Calculated properties

| compound | space group | method | bulk modulus [GPa] | lab value |
|---|---|---|---|---|
| Ba2Ca2Mg15 | R-3m | r2SCAN meta-GGA | 29 | - |
| SrSnF6 | P312 | r2SCAN meta-GGA | 26 | - |
| Cu2CdSiS4 | I-42m | r2SCAN meta-GGA | 82 | - |
| CuSiO3 (copper metasilicate) | C2/c | r2SCAN+U | 165 | - |
| Sr4Nb3O10 | I4/mmm | r2SCAN meta-GGA | 164 | - |
| parafransoletite (Ca3Be2(HPO4)2(PO4)2·4H2O) | - | r2SCAN meta-GGA | 57 | - |
| VF3·2H2O | P21/c | r2SCAN+U+rVV10 | 31 | - |
| MgRh6Si4 | P-6m2 | r2SCAN meta-GGA | 214 | - |
| GaTaO4 (gallium tantalate) | Pnc2 | r2SCAN meta-GGA | 215 | - |
| MoGeSi | I4mm | PET-OMAD-S (machine-learned potential) | 186 | - |
| pyrite-type nickel disulfide | - | r2SCAN meta-GGA | 94 | bulk modulus = 109 GPa (vaesite, linear P-V fit to 4 GPa, static compression) |
| CaRhZnSi2 | I-4m2 | r2SCAN meta-GGA | 110 | - |
| Cu2InSeS2 | Cc | r2SCAN meta-GGA | 74 | - |
| ScPdAs | Pnma | r2SCAN meta-GGA | 131 | - |
| SrNi(PO4)2 | C2/m | r2SCAN+U | 85 | - |
| CaSc2Te4 | Imma | r2SCAN+rVV10 | 42 | - |